triclinic Ag2BeGeSeTe3 (P1), +3% equibiaxial strain in (001), other strain components zero by PBEsol -> strain energy per atom 16.33 meV/atom, average of the two in-plane principal stresses (tension taken as positive) 3.086 GPa
orthorhombic AlIn4P4Sb (Imm2), biaxially strained by -1.5% in the (001) plane by LAK -> strain energy per atom 3.970 meV/atom, average of the two in-plane principal stresses (tension taken as positive) -1.504 GPa
orthorhombic In2Ir (Fddd), biaxially strained by -3% in the (001) plane by PET-MAD-S 1.6 (machine-learned potential) -> strain energy per atom 23.54 meV/atom, average of the two in-plane principal stresses (tension taken as positive) -6.414 GPa
tetragonal CoPt7 (I4/mmm), +1.6% equibiaxial strain in (001), other strain components zero by PBEsol (remark: doubtful) -> strain energy per atom 13.44 meV/atom
KAg3ZrSe4 (P-43m), +1.6% uniaxial strain along [110], other dimensions held by PET-OMat-S (machine-learned potential) -> strain energy per atom 0.906 meV/atom, stress along the uniaxial loading direction (positive for tension) 0.568 GPa
tetragonal BaNPt (P42/mmc), [100]–[001] shear strain: +4.5% by PET-OMAD-S (machine-learned potential) -> strain energy per atom 3.464 meV/atom, shearing stress (τ) 1.213 GPa
rhombohedral CrN5Ti3V (R3m), biaxially strained by +2% in the (0001) plane by HSE06 (remark: doubtful) -> strain energy per atom 13.63 meV/atom, average of the two in-plane principal stresses (tension taken as positive) 11.58 GPa
orthorhombic barium cuprate (Cmmm), under uniaxial strain of -0.8% in the [010] direction by HSE12s -> strain energy per atom 0.731 meV/atom, stress along the uniaxial loading direction (positive for tension) -1.943 GPa
beta-Cu2HgI4 (I-42m), +3% uniaxial strain along [001] by MACE-MPA-0+D3(BJ) (machine-learned potential) -> strain energy per atom 1.065 meV/atom, stress along the uniaxial loading direction (positive for tension) 0.364 GPa
Se2SnZn, 2D sheet, in-plane ε_xx = ε_yy = +3.6% by PBEsol -> strain energy per atom 19.27 meV/atom, avg. in-plane σ_2D (tension > 0) 2.480 N/m
rhombohedral BGa2InP4 (R3m), +1% equibiaxial strain in (0001), other strain components zero by PBEsol -> strain energy per atom 2.324 meV/atom, average of the two in-plane principal stresses (tension taken as positive) 1.905 GPa
LiNbO3-type MnO3Ti, -2.4% equibiaxial strain in (0001), other strain components zero by rigid-ion Morse (force field) -> strain energy per atom 18.62 meV/atom, average of the two in-plane principal stresses (tension taken as positive) -12.22 GPa
Li9BiSb2 (Immm), -0.75% biaxial strain in the (001) plane by SevenNet-l3i5 (machine-learned potential) -> strain energy per atom 0.487 meV/atom, average of the two in-plane principal stresses (tension taken as positive) -0.584 GPa
tetragonal Au2Nb3 (I4/mmm), under uniaxial strain of -1.5% in the [100] direction by PET-OMat-S (machine-learned potential) -> strain energy per atom 1.450 meV/atom, stress along the uniaxial loading direction (positive for tension) -1.723 GPa
Ta9Sn2Pb (C2/m), -3.6% biaxial strain in the (100) plane by PET-OMAD-S (machine-learned potential) -> strain energy per atom 19.46 meV/atom, average of the two in-plane principal stresses (tension taken as positive) -2.764 GPa
rhombohedral ordered Sn0.25Si0.75 (R-3m), biaxially strained by +3% in the (0001) plane by CHGNet 0.3.0 (machine-learned potential) -> strain energy per atom 8.406 meV/atom, average of the two in-plane principal stresses (tension taken as positive) 2.157 GPa
L12 Ni3Pt (Pm-3m), biaxially strained by -1% in the (110) plane by LDA (remark: doubtful) -> strain energy per atom 3.160 meV/atom, average of the two in-plane principal stresses (tension taken as positive) -4.582 GPa
GaAlAsSb (R3m), +3% shear strain between [11-20] and [0001] by PET-OMat-S (machine-learned potential) -> strain energy per atom 2.184 meV/atom, shearing stress (τ) 0.857 GPa
zinc-blende magnesium selenide (F-43m), biaxially strained by +3% in the (001) plane by PBEsol -> strain energy per atom 5.301 meV/atom, average of the two in-plane principal stresses (tension taken as positive) 1.036 GPa
TiTa2Ge6 (C222), +1.6% uniaxial strain along [001] by r2SCAN (remark: doubtful) -> strain energy per atom 4.120 meV/atom
trigonal Cl6KLiPd (P312), biaxially strained by -0.8% in the (11-20) plane by PBEsol -> strain energy per atom 0.243 meV/atom, average of the two in-plane principal stresses (tension taken as positive) -0.184 GPa
cubic lithium hexahydridoplatinate(IV) (Fm-3m), biaxially strained by +3.6% in the (001) plane by optB88-vdW -> strain energy per atom 4.542 meV/atom, average of the two in-plane principal stresses (tension taken as positive) 2.298 GPa
InGaZnO4 (R3m), -4.5% uniaxial strain along [11-20], other dimensions held by PBEsol -> strain energy per atom 19.93 meV/atom, stress along the uniaxial loading direction (positive for tension) -12.58 GPa
anatase (titanium(IV) oxide), biaxially strained by +2% in the (001) plane by PBEsol -> strain energy per atom 7.971 meV/atom, average of the two in-plane principal stresses (tension taken as positive) 5.846 GPa